Computed values

At the r²SCAN+rVV10 level, RhTlTe2 (P-3m1) shows a net magnetic moment of 0.00 μB per formula unit.

At the DFT-r2SCAN level, BiPb2O6 (P-3) shows a net magnetic moment of 0.00 μB per formula unit.